First-principles data

compound; space group; case; theory; remark; highest zone-center phonon frequency [cm⁻¹]
ZnTi4; I4/mmm, #139; -; HSEsol; "doubtful: it relaxed to a cell whose proportions differ from the given one's by over 8%; without LO-TO splitting"; 282
BaSrTe2; P4/mmm; at 3 GPa; GGA-PBEsol; without LO-TO splitting; 139